Simulation summary

## AgAlS2 (P3m1)
HSE results
volume of the conventional unit cell (Z = 1): 73.41 Å³

## Ca2Ge3O8 (C2/m)
HSE results
volume of the conventional unit cell (Z = 2): 302.1 Å³